Simulation summary

Crystal, Space group, Theory, Result
Zr3NiPt2Al3, "P-62m, no. 189", r2SCAN, stiffness coefficient c11 261 GPa; stiffness coefficient c12 93.5 GPa; stiffness coefficient c13 130 GPa; stiffness coefficient c33 219 GPa; stiffness coefficient c44 100 GPa
lanarkite-type Pb2MoO5, -, r2SCAN, stiffness coefficient c11 73.9 GPa; stiffness coefficient c12 32.4 GPa; stiffness coefficient c13 13.0 GPa; stiffness coefficient c22 78.8 GPa; stiffness coefficient c23 10.8 GPa; stiffness coefficient c33 62.6 GPa
ScIr4ZnGa2, P4/mmm, r2SCAN, stiffness coefficient c11 370 GPa; stiffness coefficient c12 139 GPa; stiffness coefficient c13 171 GPa; stiffness coefficient c33 342 GPa; stiffness coefficient c44 112 GPa; stiffness coefficient c66 94.7 GPa
V5GaGe2, I4/mcm, r2SCAN, stiffness coefficient c11 307 GPa; stiffness coefficient c12 73.3 GPa; stiffness coefficient c13 55.6 GPa; stiffness coefficient c33 281 GPa; stiffness coefficient c44 86.9 GPa; stiffness coefficient c66 105 GPa